DFT results

| formula | method | remark | VBO (film − the substrate) [eV] | CBO (film − the substrate) [eV] |
|---|---|---|---|---|
| F-43m AlAs(110) on P-4m2 InGaP2(100) [zincblende (110)], fit 3 | r²SCAN+rVV10 | this method missed its lab check | -0.22 | 0.07 |
| P-4m2 Si3Ge(110) [diamond structure (100)] on I-42d ZnSiAs2(100), fit 3 | DFT-HSE06 | not checked against measurements | -0.07 | -0.93 |
| Fm-3m Tl2PtCl6(110)/F-43m CdS(110) interface | r²SCAN+rVV10 with HSE06 band edges | - | -0.941 | -0.491 |
| Fdd2 Sr3As4(110)/C2/m Ga2O3(100) interface | r²SCAN+rVV10 with HSE06 band edges | - | 3.65 | 0.609 |
| P63/mmc WSe2(0001) on Fm-3m UN2(111) | r²SCAN+rVV10 with HSE06 band edges | - | 0.740 | 0.812 |
| R3m ZrCl2(0001)/P-62m SrP(10-10) interface | r²SCAN+rVV10 with HSE06 band edges | - | -0.12 | 0.11 |
| I4/mmm Sr4P2O(001)/Pa-3 MgTe2(100) interface | r²SCAN+rVV10 with HSE06 band edges | - | 0.39 | 0.55 |
| F-43m InAs(100) on Pnma MoO3(100) | r²SCAN+rVV10 with HSE06 band edges | - | 2.94 | 0.0270 |
| P-4m2 InGaAs2(112) [zincblende (110)]/F-43m InAs(110) interface, coincidence cell 2 | r²SCAN+rVV10 with dielectric-dependent hybrid r²SCAN band edges | not checked against measurements | 0.03 | 0.34 |
| R3m InSe(0001)/P6_3mc CdS(10-10) interface | r²SCAN+rVV10 with HSE06 band edges | - | 0.24 | -0.83 |
| R-3m RbNdSe2(0001)/P6_3/mmc WSe2(0001) interface | r²SCAN+rVV10 with HSE06 band edges | 4f levels left out | 1.10 | 2.19 |
| Fm-3m PbS(110)/P2_1/c SrBiO3(010) interface | r²SCAN+rVV10 with HSE06 band edges | - | 1.27 | 0.628 |